compound & theory & remark & result \\
\hline
hexagonal MoC (10$\bar{1}$0)/tetragonal ZrSiS (001) stack & r2SCAN+rVV10 & - & work of separation W$_{sep}$ 0.75 J/m2; shortest interatomic distance across the interface 1.80 Å; work function difference (MoC minus ZrSiS) 0.71 eV \\
cubic PtSn$_2$ (110)/cubic TaN (100) stack & r2SCAN+rVV10 & - & work of separation W$_{sep}$ 1.62 J/m2; shortest interatomic distance across the interface 2.64 Å; work function difference (PtSn$_2$ minus TaN) 1.49 eV \\
orthorhombic Fe$_3$Al$_2$Si$_4$ (010)/rhombohedral Sb$_2$Te$_3$ (0001) stack & r2SCAN+rVV10 & this method failed a lab check: work of separation & work of separation W$_{sep}$ 1.51 J/m2 \\
orthorhombic Ni$_2$Si (001)/orthorhombic Al$_4$CO$_4$ (110) stack & r2SCAN+rVV10 & this method failed a lab check: work of separation & work of separation W$_{sep}$ 1.00 J/m2 \\
Cmcm TiSi2(010) on R-3m Bi2Se3(0001) & r2SCAN+rVV10 & this method failed a lab check: work of separation & work of separation W$_{sep}$ 1.23 J/m2 \\
RuAl (110) deposited on RuO$_2$ (101) & r2SCAN+rVV10 & this method failed its lab check & work of separation W$_{sep}$ 3.57 J/m2; W$_{ad}$ (capped at 2γ_metal) 3.57 J/m2; contact angle θ 71 degrees \\
tetragonal TeO$_2$ (110)/tetragonal CuInS$_2$ (101) stack & r2SCAN+rVV10 & - & work of separation W$_{sep}$ 0.629 J/m2; shortest interatomic distance across the interface 2.11 Å; interface dipole -0.642 eV \\
CuAu (101) deposited on MoN (0001) & r2SCAN+rVV10 & - & work of separation W$_{sep}$ 2.27 J/m2; W$_{ad}$ (capped at 2γ_metal) 2.27 J/m2; interlayer distance at the interface 1.49 Å \\
cubic ZnSe (110)/cubic CeO$_2$ (110) stack & r2SCAN+rVV10 & - & work of separation W$_{sep}$ 1.11 J/m2; shortest interatomic distance across the interface 1.96 Å; interface dipole 2.37 eV \\
orthorhombic HfGe$_2$ (010)/orthorhombic CoAsS (010) stack & r2SCAN+rVV10 & this method failed a lab check: work of separation & work of separation W$_{sep}$ 2.31 J/m2 \\
Pna21 MgSiN2(120) on P42/mnm SnO2(100), fit 3 & r2SCAN+rVV10 & - & work of separation W$_{sep}$ 2.69 J/m2; shortest interatomic distance across the interface 1.66 Å; interface dipole -1.75 eV \\
orthorhombic W$_2$C (010)/orthorhombic Fe$_3$C (010) stack & r2SCAN+rVV10 & - & work of separation W$_{sep}$ 5.43 J/m2; shortest interatomic distance across the interface 1.94 Å; work function difference (W$_2$C minus Fe$_3$C) 0.15 eV \\
cubic ZnS (110)/tetragonal AgAlS$_2$ (110) stack & r2SCAN+rVV10 & - & work of separation W$_{sep}$ 0.520 J/m2; shortest interatomic distance across the interface 2.28 Å; interface dipole -0.640 eV \\
cubic SrF$_2$ (110)/cubic CaS (100) stack & r2SCAN+rVV10 & - & work of separation W$_{sep}$ 0.859 J/m2; shortest interatomic distance across the interface 2.43 Å; interface dipole -1.87 eV \\
P42/mnm CoF2(100) on P-4m2 AlInP2(112) [zincblende (110)] & r2SCAN+rVV10 & - & work of separation W$_{sep}$ 1.23 J/m2; shortest interatomic distance across the interface 1.84 Å; interface dipole -0.109 eV \\
tetragonal Si$_3$Ge (112) [diamond structure (110)]/cubic La$_2$Zr$_2$O$_7$ (110) stack & r2SCAN+rVV10 & - & work of separation W$_{sep}$ 1.19 J/m2; shortest interatomic distance across the interface 1.70 Å; interface dipole 2.02 eV \\